Simulation summary

Calculations on substitutional Mo on the Hf site in HfO₂ (space group Pca2₁, orthorhombic) with DD-RSH-CAM (remark: further charges may be stable) yield a double donor level (2+/+) above E_v of 2.64 eV, a double donor level (2+/+) below E_c of 4.55 eV, a donor level (+/0) above E_v of 2.85 eV, a donor ionization energy (+/0) of 4.33 eV, an acceptor ionization energy (0/-) of 4.21 eV and an acceptor level (0/-) below E_c of 2.98 eV.